MACE-MPA-0 (machine-learned potential) gives Pt₇ZnSi₂ (#139) a unit cell volume of 309.7 Å³ and a number of atoms in the cell of 20.
r²SCAN gives Hf5Ge3Si (P63/mcm) a unit cell volume of 326.5 Å³, a number of atoms in the cell of 18 and a volume per atom of 18.14 Å³.
GGA-PBEsol gives W₅Pt (#65) a unit cell volume of 187.4 Å³ and a number of formula units Z of 2.
GGA-PBEsol gives RbLiCdO₂ (#12) a unit cell volume (20 atoms) of 320.1 Å³.
GGA-PBE predicts that Cd₄SSeTe₂ (#12) has a unit cell volume of 403.2 Å³ and a number of formula units Z of 2.
PET-OMat-S (machine-learned potential) gives Hf₄CuAu₃Ge₈ (#121) a unit cell volume of 567.9 Å³ and a number of formula units Z of 2.
PET-MAD-S 1.6 (machine-learned potential) gives Rb₂Cd₂F₄BrCl (#107) a unit cell volume (20 atoms) of 471.7 Å³.
PET-OMat-S (machine-learned potential) predicts that GaB₅P₃As₃ (#156) has a unit cell volume of 168.8 Å³, a number of atoms in the cell of 12 and a volume per atom of 14.06 Å³.
r2SCANh predicts that Lu₂O₂Se (lutetium oxyselenide) (#164) has a unit cell volume (Z = 1) of 80.95 Å³ and a volume per atom of 16.19 Å³.
MACE-MPA-0 (machine-learned potential) gives Zr₂SiC (#194) a unit cell volume of 129.5 Å³ and a number of formula units Z of 2.
r²SCAN predicts that rock-salt zirconium(III) nitride (#225) has a unit cell volume (8 atoms) of 96.46 Å³.
PET-OMat-S (machine-learned potential) predicts that WMoN₂ (#44) has a unit cell volume of 82.09 Å³, a number of formula units Z of 2 and a volume per atom of 10.26 Å³.
DFT-LDA gives SnSi₃ (#156) a unit cell volume (4 atoms) of 91.58 Å³.
r²SCAN gives Sr₂PaN₃ (#70) a unit cell volume of 1662 Å³, a number of formula units Z of 16 and a volume per atom of 17.31 Å³.
r2SCAN+rVV10 predicts that CuAl₅ (#189) has a unit cell volume of 90.41 Å³, a number of formula units Z of 1 and a volume per atom of 15.07 Å³.
r²SCAN gives LuScPd (#98) a unit cell volume of 1021 Å³ and a number of atoms in the cell of 48.